Calculated properties

## InBiSeS2 (P2_1/m)
r²SCAN+rVV10 results
EFG Vzz (Bi): 25.6 ×10²¹ V/m²
electric field gradient asymmetry η at the bismuth nucleus: 0.59
size of the Bi NMR quadrupolar coupling CQ: 261 MHz
maximum bismuth nuclear quadrupole resonance (NQR) frequency: 42.2 MHz
EFG Vzz (In): -16.6 ×10²¹ V/m²
electric field gradient asymmetry η at the indium nucleus: 0.06